Task: estimate the HSE06 result for Rb2CuAuC4 (space group P4/mmm) (2 + 2 superlattice).
Answer: median photon energy of the optical transitions 6.352 eV

Q: What does PBEsol give for triclinic Ga2ZnS2TeSe (space group P1) (+1.6% strain along [001], no Poisson relaxation)?
A: The median photon energy of the optical transitions is 4.753 eV, the total energy per atom referenced to zero strain is 1.674 meV/atom and the applied uniaxial stress (σ > 0 for tension) is 1.574 GPa.

Q: What does r²SCAN give for orthorhombic HgAgCuSiSe2Te2 (space group Aem2)?
A: The median photon energy of the optical transitions is 3.598 eV.

Q: What does r²SCAN give for monoclinic SnSr2F8 (space group C2/m)?
A: The median photon energy of the optical transitions is 14.24 eV.